{"formula": "CaPb2", "sg": "P-3m1", "xc": "optB86b-vdW", "total magnetic moment [μB/formula unit]": 0.00}
{"formula": "SrCu2Cd(CN)4", "sg": "Pm", "xc": "DFT (r2SCAN)", "total magnetic moment [μB/formula unit]": 0.00}
{"formula": "Sc10Si3As3", "sg": "P-62m", "xc": "DFT (r2SCAN)", "total magnetic moment [μB/formula unit]": 0.00}
{"formula": "BaCa2P2", "sg": "P-3m1", "xc": "DFT (r2SCAN)", "total magnetic moment [μB/formula unit]": 0.00}
{"formula": "cubic NiAs2", "xc": "DFT (r2SCAN)", "total magnetic moment [μB/formula unit]": 0.00}
{"formula": "Rb16K7PbRh8Cl48", "sg": "Cm", "xc": "DFT (r2SCAN)", "remark": "the magnetic order is undecided", "total magnetic moment [μB/formula unit]": 1.00}
{"formula": "V6FeNi", "sg": "Pm-3", "xc": "DFT (r2SCAN)", "total magnetic moment [μB/formula unit]": 0.00}
{"formula": "MoSnPt2S8", "sg": "C2/m", "xc": "DFT-PBE", "remark": "another spin order may be lower", "total magnetic moment [μB/formula unit]": 1.93}
{"formula": "GeIrF8", "sg": "Pc", "xc": "r2SCAN+rVV10", "remark": "the magnetic order is undecided", "total magnetic moment [μB/formula unit]": 1.0}
{"formula": "Ni4TiGeO8", "sg": "F-43m", "xc": "DFT (r2SCAN)", "remark": "not the ground state", "total magnetic moment [μB/formula unit]": 8.00}
{"formula": "CdXe2Br2", "sg": "P-3m1", "xc": "rev-vdW-DF2", "total magnetic moment [μB/formula unit]": 0.00}
{"formula": "K2Fe5O8", "sg": "P-3", "xc": "r2SCAN+U", "total magnetic moment [μB/formula unit]": 3.62}
{"formula": "FePd2Ag", "sg": "P4/mmm", "xc": "WC", "remark": "other calculations of this phase find no net moment", "total magnetic moment [μB/formula unit]": 3.54}
{"formula": "Mn2NiPd", "sg": "P4/mmm", "xc": "DFT-PBEsol", "remark": "other calculations of this phase find no net moment", "total magnetic moment [μB/formula unit]": 8.66}
{"formula": "Mg2Mo2C", "sg": "P-3m1", "xc": "DFT (r2SCAN)", "total magnetic moment [μB/formula unit]": 0.00}
{"formula": "LuSnSbO6", "sg": "P312", "xc": "hybrid DFT (HSE06)", "total magnetic moment [μB/formula unit]": 0.00}
{"formula": "ZnSb2O6", "sg": "P42/mnm", "xc": "DFT-PBE", "total magnetic moment [μB/formula unit]": 0.00}
{"formula": "SrRhF6", "sg": "R-3m", "xc": "DFT-PBEsol", "total magnetic moment [μB/formula unit]": 1.00}
{"formula": "Co3NiMn4", "sg": "Im-3m", "xc": "mBEEF", "total magnetic moment [μB/formula unit]": 17.58}
{"formula": "YSc2O4", "sg": "Cmcm", "xc": "DFT (r2SCAN)", "total magnetic moment [μB/formula unit]": 0.00}
{"formula": "YBeO2F", "sg": "C2221", "xc": "DFT (r2SCAN)", "total magnetic moment [μB/formula unit]": 0.00}
{"formula": "Li2BaTe2", "sg": "P-3m1", "xc": "r2SCAN+rVV10", "total magnetic moment [μB/formula unit]": 0.00}
{"formula": "K2OsBr6", "sg": "C2/m", "xc": "DFT (r2SCAN)", "remark": "other calculations of this phase find no net moment", "total magnetic moment [μB/formula unit]": 2.00}
{"formula": "Cs2Ba4Ag2Au21", "sg": "R-3m", "xc": "r2SCAN+rVV10", "total magnetic moment [μB/formula unit]": 0.00}
{"formula": "CoFePd3Ni3", "sg": "P4mm", "xc": "DFT (LDA)", "remark": "another spin order may be lower", "total magnetic moment [μB/formula unit]": 7.74}
{"formula": "MgMn2Ga4", "sg": "P4/mbm", "xc": "DFT (r2SCAN)", "remark": "the magnetic order is undecided", "total magnetic moment [μB/formula unit]": 0.00}
{"formula": "CsCoO2", "sg": "P4/nmm", "xc": "r2SCAN+U", "total magnetic moment [μB/formula unit]": 0.00}
{"formula": "Ni2AuAl", "sg": "P4/mmm", "xc": "DFT (r2SCAN)", "total magnetic moment [μB/formula unit]": 0.00}
{"formula": "Ga2GeTe", "sg": "P-4m2", "xc": "r2SCAN+rVV10", "total magnetic moment [μB/formula unit]": 0.00}
{"formula": "Ga2Te5", "sg": "I4/m", "xc": "r2SCAN+rVV10", "total magnetic moment [μB/formula unit]": 0.00}
{"formula": "FeGa2", "sg": "I-42d", "xc": "DFT (r2SCAN)", "total magnetic moment [μB/formula unit]": 0.00}
{"formula": "Ag16Sn7MoSe8S15Cl", "sg": "P1", "xc": "r2SCAN+rVV10", "remark": "the magnetic order is undecided", "total magnetic moment [μB/formula unit]": 1.02}